Task: estimate the r2SCAN+U result for CoPO4 (space group Pnma).
Answer: m*_h,b 3.0 m₀, m_h* along a 10 m₀ and c-axis hole effective mass 14 m₀

Task: estimate the r2SCAN+rVV10 result for BiN3S4Cl4 (space group P-1).
Answer: hole effective mass at 22° from the a axis 4.4 m₀, effective mass of holes at 16° to the ab-plane normal 9.6 m₀ and hole mass 13° off [1−10] 20 m₀

Task: estimate the r2SCAN+rVV10 result for triclinic C6H22CuN4O8 (space group #2).
Answer: hole mass 19° off the c-axis 19 m₀

Task: estimate the DFT-r2SCAN result for monoclinic Pb5Zr3Ti2O15 (space group #8).
Answer: hole effective mass at 12° from the a axis 0.52 m₀, m*_h,b 1.1 m₀ and effective mass of holes at 12° to the ab-plane normal 1.1 m₀

Task: estimate the r2SCAN+rVV10 result for triclinic C20H12N2O2 (space group #2).
Answer: effective mass of holes at 17° to the ab-plane normal 3.4 m₀, hole effective mass at 10° from the a* axis 29 m₀ and effective hole mass along a direction 17 degrees from the crystallographic b axis 35 m₀

Task: estimate the r2SCAN+rVV10 result for rhombohedral NaBiSeS (space group #160).
Answer: valence-band hole effective mass within the ab plane 0.90 m₀ and c-axis hole effective mass 1.9 m₀

Task: estimate the DFT-r2SCAN result for tetragonal BaNd2CuO5 (space group #127).
Answer: valence-band hole effective mass within the ab plane 17 m₀ and c-axis hole effective mass 2.5 m₀

Q: What does r2SCAN+rVV10 give for monoclinic TlLaSiSe4 (space group #4)?
A: The m*_h,b is 0.33 m₀, the hole effective mass at 17° from the a axis is 6.0 m₀ and the effective mass of holes at 17° to the ab-plane normal is 19 m₀.